RPA+ on r2SCAN's orbitals predicts that boron diffusing interstitially in zinc-blende ZnTe (+1 charge state) (remark: this method missed its lab check) has a migration energy barrier for 3D percolation of 0.70 eV.